Calculated properties

Compound  Symmetry  Case  Method  Remark  Result
monoclinic Ca2Mg3Au2Ga  #8  (010) surface plane, 8.7 Å film  hybrid DFT (HSE06)  doubtful  density of states within about 0.2 eV of the Fermi level 0.475 states/eV per atom
cubic Ti6NiPt  #210  2 + 2 superlattice  EAM (force field)  -  volume 16.7 Å³ per atom
rhombohedral Hf3C2  #166  -  DFT (r2SCAN)  -  volume 14.9 Å³ per atom
orthorhombic Sc8RuSn2  #71  -  DFT (r2SCAN)  -  elastic constant (C11) 139 GPa; elastic constant (C12) 43.6 GPa; elastic constant (C13) 42.1 GPa; elastic constant (C22) 128 GPa; elastic constant (C23) 50.4 GPa; elastic constant (C33) 127 GPa
tetragonal CrCo2Ge  #123  -  PBEsol+SOC  -  density of states within about 0.2 eV of the Fermi level 0.511 states/eV per atom; largest spin moment on one atom 2.070 μB; largest orbital moment on one atom, in size 0.020 μB
rhombohedral La2MgZrO6  #148  -  DFT (r2SCAN)  -  hole mass (in the ab plane) 3.4 m_e; hole mass (along c) 1.0 m_e
monoclinic CaGa2O4  -  vacant O site (Va(O)), site 4e at 0.03 0.53 0.82, in the growth that favours it most  r²SCAN with HSE06 band edges  further charges may be stable  formation energy with Fermi level at valence band top (charge +2) -4.67 eV; formation energy with Fermi level at valence band top (charge +1) -1.52 eV; formation energy with Fermi level at valence band top (charge 0) 0.75 eV
monoclinic Mg3SnSi2O8  #12  -  SevenNet-l3i5 (machine-learned potential)  -  shear modulus (Hill average) 39.95 GPa; Young's modulus (Hill average) 102.0 GPa; Poisson's ratio (Hill average) 0.276; longitudinal speed of sound in a polycrystal 6.022 km/s; transverse speed of sound in a polycrystal 3.349 km/s; elastic Debye temperature 478.3 K